DFT results

NbV3O8 (P2/m) by HSE06 -> unit-cell volume (12 atoms) 125.0 Å³
IrAgRb2Br6 (R-3m) by r2SCAN+rVV10 -> unit-cell volume (hexagonal axes, Z = 6) 1798 Å³
WCu4Se5 (P-1) by r2SCAN+rVV10 -> unit-cell volume 1682 Å³, number of formula units Z 8
PuTl3Rb3Br8 (R-3m) by r2SCAN+U -> unit-cell volume (hexagonal axes) 1871 Å³, number of atoms in the cell 45, volume per atom 41.58 Å³
Cd2AgBSe4 (I-4) by PET-MAD-S 1.6 (machine-learned potential) -> unit-cell volume 380.9 Å³, number of atoms in the cell 16, volume per atom 23.80 Å³
TlCoInF6 (C2/m) by r2SCAN+U -> unit-cell volume 630.7 Å³, number of formula units Z 4
TlSc2RbSe4 (P-6m2) by rSCAN -> unit-cell volume (8 atoms) 214.4 Å³
Ag by EAM (force field) -> unit-cell volume (4 atoms) 68.41 Å³
Y3Sb2Te (P-3m1) by r2SCAN -> unit-cell volume 178.8 Å³, number of atoms in the cell 6
CdInBr3 (Pnma) by PBEsol -> unit-cell volume (20 atoms) 579.2 Å³, volume per atom 28.96 Å³
GaYH6 (R-3m) by PBEsol -> unit-cell volume (hexagonal axes, 24 atoms) 198.4 Å³, volume per atom 8.268 Å³
InAgPdTi (F-43m) by PBE -> unit-cell volume 282.3 Å³, number of formula units Z 4
MgSO3 (R-3) by HSE06+D3 -> unit-cell volume (hexagonal axes, 30 atoms) 358.8 Å³, volume per atom 11.96 Å³
Cu3Na3P2 (Pmmm) by MACE-MPA-0 (machine-learned potential) -> unit-cell volume 183.9 Å³, number of formula units Z 1, volume per atom 22.98 Å³
Li4B3N3Se2 (R32) by r2SCAN -> unit-cell volume (hexagonal axes) 540.7 Å³, number of atoms in the cell 36
C4H32N2O20P4Zn (P-1) by r2SCAN+rVV10 -> unit-cell volume 534.9 Å³, number of atoms in the cell 63, volume per atom 8.490 Å³
Al3IrNb2 (P63/mmc) by BEEF-vdW -> unit-cell volume 188.1 Å³, number of formula units Z 2, volume per atom 15.67 Å³
YSi2 (P6/mmm) by SevenNet-l3i5 (machine-learned potential) -> unit-cell volume 57.89 Å³, number of atoms in the cell 3, volume per atom 19.30 Å³
blue gold (In2Au) by revTPSS -> unit-cell volume 277.3 Å³, number of atoms in the cell 12
RuHf2Ge2 (P4/mbm) by HSE06 -> unit-cell volume 169.9 Å³, number of atoms in the cell 10
FeCrSb4 (P2/m) by r2SCAN -> unit-cell volume (6 atoms) 132.9 Å³
BiAlBa2O6 (Fm-3m) by r2SCAN -> unit-cell volume 537.7 Å³, number of formula units Z 4
Ta3Sr2Cs3O10 (I4/mmm) by r2SCAN+rVV10 -> unit-cell volume 1732 Å³, number of atoms in the cell 72
Al2YCNO (R-3m) by PBEsol -> unit-cell volume (hexagonal axes, Z = 6) 436.9 Å³
MnNiF4 (Cmmm) by PBEsol -> unit-cell volume 141.2 Å³, number of formula units Z 2, volume per atom 11.76 Å³
CoV15C8 (Cm) by r2SCAN -> unit-cell volume (Z = 2) 511.2 Å³, volume per atom 10.65 Å³
Pt2GeSi (Pm) by PET-MAD-S 1.6 (machine-learned potential) -> unit-cell volume (16 atoms) 252.8 Å³
MoTaN2 (P-6m2) by r2SCAN -> unit-cell volume (Z = 1) 41.79 Å³
rock-salt EuO by HSEsol -> unit-cell volume (Z = 4) 129.3 Å³
AlLaPAs (P3m1) by MS2 -> unit-cell volume 113.1 Å³, number of atoms in the cell 4
ZnCd2MnO4 (P3m1) by PBEsol -> unit-cell volume (Z = 1) 114.0 Å³
Pd2TiIn (Fm-3m) by BEEF-vdW -> unit-cell volume (Z = 4) 273.6 Å³, volume per atom 17.10 Å³